Task: estimate the DFT (r2SCAN) result for Ru3MnTi4 (P4/mmm).
Answer: average Bader volume of Ti 9.6 Å3, average Bader volume of Mn 17.0 Å3 and average Bader volume of Ru 19.9 Å3

Task: estimate the r2SCAN+rVV10 result for GaTlNaI3 (P21/m).
Answer: ΔE_hull 67 meV per atom, E_coh 2.63 eV atom⁻¹, calculated density 5.17 g/cc and heat of formation with spin-orbit effects included -0.776 eV atom⁻¹

Q: What does hybrid DFT (HSE06) give for Ba2MnP2O8 (P21/c)?
A: The theoretical energy gap is 5.30 eV.

Task: estimate the BEEF-vdW result for MnZr3O (Pm-3m) (uniaxial [110] strain of -3%) (remark: without LO-TO splitting).
Answer: top zone-centre optical mode 543 cm-1

Task: estimate the r2SCAN shifted to the HSE06 gap result for Cr3NaS5 (C2/m).
Answer: long-wavelength limit of the optical refractive index n∞ 2.78, ion-clamped dielectric constant 7.75, n(589 nm) 3.20, birefringence Δn at long wavelengths 0.157, optical anisotropy Δn (589 nm) 0.253 and E_onset (direct absorption, α = 1/μm) 2.39 eV

Q: What does DFT (r2SCAN) give for Sr2As2O7 (C2/m)?
A: The dE_g/dP is 49.5 meV/GPa, the theoretical hydrostatic deformation potential of the gap (dE_g/dlnV) is -3.59 eV, the theoretical V(∂Eg^dir/∂V) is -4.03 eV and the bulk modulus B is 72.6 GPa.

Q: What does DFT (r2SCAN) give for Sr4ScIn5 (P4/mmm)?
A: The CIELAB lightness L* is 80, the a* (CIELAB colour) is 2, the colour coordinate b* is 3 and the colour coordinate C* (CIELAB) is 3.

Q: What does DFT (r2SCAN) give for MnZn5 (Cm)?
A: The modulus of elasticity in shear is 39.7 GPa, the Young's modulus E is 104 GPa, the Poisson's ratio σ is 0.31, the calculated density is 7.50 g/cc, the bulk modulus B is 89.1 GPa and the universal anisotropic index is 0.11.

Task: estimate the DFT (r2SCAN) result for Cu2Eu (Imma) (remark: metallic, and in good metals electrons carry most of the heat).
Answer: K/G 2.32, P-wave velocity VP 3.44 km/s, shear wave velocity 1.80 km/s, Debye velocity 2.01 km/s, TD 224 K and minimum lattice thermal conductivity κ_min 0.55 W/(m K)

Q: What does r2SCAN+rVV10 give for Al2MgTeSe3 (P1) (at 600 kelvin)?
A: The frequency below which phonons contribute 50% of κL in 100 nm grains is 47 cm-1 and the frequency below which phonons contribute 90% of κL in 100 nm grains is 105 cm-1.

Task: estimate the DFT (r2SCAN) result for Nb4FeC2 (Cmcm).
Answer: magnetization M 0.24 μ_B/atom

Q: What does DFT (r2SCAN) give for a-Ti–Cu–B (50 at.% Ti, 29 at.% Cu and 21 at.% B) (remark: a learned potential made the glass)?
A: The mass density (ρ) is 5.661 g/cc, the average coordination number is 11.857, the avg. bond length is 2.640 angstrom and the energy of formation from the elements is -0.172 eV atom⁻¹.

Q: What does DFT-PBEsol give for PbYbLi (P-6m2)?
A: The formation energy is -0.49 eV atom⁻¹.

Task: estimate the hybrid DFT (HSE06) result for holes in LiDyO2 (Pnma).
Answer: absolute Seebeck coefficient S(T = 600 K) at doping level N = 1e+18 cm⁻³ 856 μV/K, absolute Seebeck coefficient S(T = 600 K) at doping level N = 1e+19 cm⁻³ 658 μV/K, absolute Seebeck coefficient S(T = 600 K) at doping level N = 1e+20 cm⁻³ 459 μV/K and absolute Seebeck coefficient S(T = 600 K) at doping level N = 1e+21 cm⁻³ 262 μV/K

Q: What does r2SCAN+rVV10 give for the BaMgF4 (010) [Cmc21]/LaSeF (10-14) [P63/mmc] interface, lattice match 2?
A: The work per unit area to separate the interface into two free surfaces is 0.775 J m⁻², the shortest nearest-neighbour distance across the interface is 2.43 angstrom and the interface dipole potential step ΔV is 0.321 eV.

Q: What does r2SCAN+rVV10 give for C24H22K2O12P4 (P-1)?
A: The number of electrons in occupied 3p states per P atom is 1.3, the phosphorus 3p band centre (filled states only, valence band top at zero) is -5.99 eV, the number of electrons in occupied 2p states per O atom is 5.0 and the oxygen 2p band centre (filled states only, valence band top at zero) is -3.55 eV.

Q: What does BEEF-vdW give for Zn6AuRuSr2 (C2/m)?
A: The mean density of states in a window of roughly ±0.2 eV centred on EF is 0.410 states/eV per atom.

Q: What does DFT (r2SCAN) give for GaInZnS4 (I-4) (remark: without LO-TO splitting)?
A: The top zone-centre optical mode is 351 cm-1.

Q: What does DFT (r2SCAN) give for PaPt5 (F-43m)?
A: The main component Vzz of the EFG tensor at Pa is 0.00 ×10²¹ V/m².

Task: estimate the EAM (force field) result for Pt2CoNiCu2Al4 (Cm).
Answer: Hill shear modulus 38.13 GPa, VRH Young's modulus 102.7 GPa, highest zone-center phonon frequency of the computed cell 327.1 cm-1, energy relative to the composition-weighted average of PtNiCuAl2 and PtCoCuAl2 in their P3m1 forms -0.039 meV per atom, νH 0.346 and longitudinal acoustic velocity (polycrystalline average) 4.389 km/s

Q: What does DFT (r2SCAN) give for La2Rh4Ge3Bi (P-4m2)?
A: The CIELAB lightness L* is 74, the a* (CIELAB colour) is 3, the colour coordinate b* is 3 and the colour coordinate C* (CIELAB) is 4.

Task: estimate the DFT (r2SCAN) result for Pt2Pd4La2Ge (I4/mmm).
Answer: theoretical band gap with SOC 0.00 eV

Q: What does DFT (r2SCAN) give for Ti2S (Pnnm) (at 600 kelvin)?
A: The median free path of the heat carriers is 16 nm, the median vg of heat-carrying phonons is 3.7 km/s and the τ_median of heat-conducting phonons is 4.3 ps.

Q: What does r2SCAN+rVV10 give for PaNaKI6 (P-31c)?
A: The Na quadrupolar coupling constant CQ (absolute value) is 0.052 MHz, the highest Na NQR frequency is 0.026 MHz, the main component Vzz of the EFG tensor at I is 12.6 ×10²¹ V/m², the quadrupole asymmetry parameter for iodine is 0.54, the I quadrupolar coupling constant CQ (absolute value) is 209 MHz and the highest I NQR frequency is 59.7 MHz.

Task: estimate the SevenNet-0 (machine-learned potential) result for InTlF6 (R-3).
Answer: bulk elastic modulus 19 GPa

Q: What does SevenNet-l3i5 (machine-learned potential) give for CoLaSr (Cmcm) (remark: doubtful: it relaxed to a cell whose proportions differ from the given one's by over 8%)?
A: The formation energy is -0.08 eV atom⁻¹.

Task: estimate the HSE12 result for neutral H in an interstitial position (H_i) in Ti2HfN3 (P-1) (24-atom host supercell).
Answer: mean density of states in a window of roughly ±0.4 eV centred on EF 0.285 states/eV per atom

Q: What does DFT (r2SCAN) give for Pd3EuS4 (Pm-3n)?
A: The plasma frequency is 2.08 eV, the √⟨v_F²⟩ is 2.15 ×10⁵ m/s, the ρ·λ is 32.5 ×10⁻¹⁶ Ω m² and the transport spin polarisation is -17 %.

Task: estimate the DFT (r2SCAN) result for IrAlO4 (Cmmm).
Answer: spectral reflectance R(λ) at 450 nm 27 %, spectral reflectance R(λ) at 550 nm 24 %, spectral reflectance R(λ) at 633 nm 20 % and spectral reflectance R(λ) at 650 nm 19 %

Q: What does r2SCAN+U give for MoV3O6 (R3)?
A: The average Bader volume of V is 7.9 Å3, the average Bader volume of Mo is 12.0 Å3 and the average Bader volume of O is 11.7 Å3.

Q: What does DFT-PBEsol give for Ta6C5N (Amm2)?
A: The V/N is 11.8 Å³ per atom.

Q: What does DD-RSH-CAM give for a Hf atom occupying a Ba lattice site (Hf_Ba) in tetragonal perovskite TiBaO3 (remark: further charges may be stable; By its imaginary polar vibration the perfect crystal would distort at 0 K, and these numbers are for the undistorted form)?
A: The E(+/2+) - E_VBM is 3.36 eV.